Simulation summary

r²SCAN, harmonic predicts that Mg2Cd3Se5 (I-4m2) has an edge wavenumber ratio ν_high/ν_low for the first gap in the r2SCAN lattice vibration spectrum (1 in the absence of a gap) of 1.26, an E_ZPE (r2SCAN) of 27.7 meV per atom and a harmonic vibrational entropy at 298 K from r2SCAN of 392 J/(mol K).
r²SCAN, harmonic predicts that Ba3Ti2O7 (Fmm2) has an edge wavenumber ratio ν_high/ν_low for the first gap in the r2SCAN lattice vibration spectrum (1 in the absence of a gap) of 1.06, an E_ZPE (r2SCAN) of 54.9 meV per atom and a harmonic vibrational entropy at 298 K from r2SCAN of 278 J/(mol K).
r²SCAN+rVV10, harmonic gives orthorhombic MgAl2Te4 (Amm2, No. 38) an edge wavenumber ratio ν_high/ν_low for the first gap in the r2SCAN lattice vibration spectrum (1 in the absence of a gap) of 1.07, an E_ZPE (r2SCAN) of 31.0 meV per atom and a harmonic vibrational entropy at 298 K from r2SCAN of 265.3 J/(mol K).
r²SCAN, harmonic predicts that cubic NaRa4B3N6 (Im-3m, No. 229) has an edge wavenumber ratio ν_high/ν_low for the first gap in the r2SCAN lattice vibration spectrum (1 in the absence of a gap) of 1.81, an E_ZPE (r2SCAN) of 70.8 meV per atom and a harmonic vibrational entropy at 298 K from r2SCAN of 409 J/(mol K).